Simulation summary

When BaSO3 [Pm] is calculated with r2SCAN shifted to the HSE06 gap, the onset of direct absorption at 1 per μm is 6.13 eV, the calculated onset above band gap is 0.13 eV, the onset of direct absorption at 10 per μm is 6.23 eV, the direct absorption at 589 nm is 0.00 per μm and the efficiency of an ideal solar cell 0.5 μm thick by direct absorption is 0.0 %. We ran r2SCAN shifted to the HSE06 gap on Er3B5O12 [Pmna] (remark: 4f levels left out) and found that its onset of direct absorption at 1 per μm is 7.49 eV, its calculated onset above band gap is 0.37 eV, its onset of direct absorption at 10 per μm is 8.02 eV, its direct absorption at 589 nm is 0.00 per μm and its efficiency of an ideal solar cell 0.5 μm thick by direct absorption is 0.0 %.